Simulation summary

Q: What does PBE give for monoclinic PtNiGe2 [P21/m, #11]?
A: The a-axis lattice constant is 5.522 Å, the unit cell dimension b is 3.642 Å, the lattice constant c is 6.108 Å, the ρ is 10.79 g cm⁻³, the avg. NN distance rNN is 2.421 Å and the β (conventional cell) is 90.06 degrees.

Experimentally, Y2O3 (cubic, Mn2O3 type, Ia-3) has a density of 5.01 g/cm³ (X-ray cell dimensions).
Q: What does PBE give for hexagonal Y2O3 [P-3m1, #164]?
A: The a-axis lattice constant is 3.670 Å, the lattice constant c is 5.898 Å, the ρ is 5.451 g cm⁻³, the avg. NN distance rNN is 2.280 Å and the mean Y–neighbor distance (7 nearest neighbors) is 2.385 Å.

When CuZn (Pm-3m) is measured, a = 2.94 Å (β-brass, CsCl type, 298 K) and the density is 8.32 g/cm³ (zhanghengite, calculated from X-ray cell).
Task: estimate the PBEsol result for beta-brass (CuZn) [Pm-3m, #221].
Answer: a-axis lattice constant 2.908 Å, ρ 8.701 g cm⁻³ and avg. NN distance rNN 2.519 Å

Q: What does PBEsol give for rhombohedral AlBP2 [R3m, #160] (+1.6% uniaxial strain parallel to [0001])?
A: The a-axis lattice constant is 3.492 Å, the lattice constant c is 18.13 Å, the ρ is 2.595 g cm⁻³, the avg. NN distance rNN is 2.085 Å, the smallest first-neighbour distance of boron is 1.981 Å and the maximum first-shell B–neighbour separation r_max is 2.110 Å.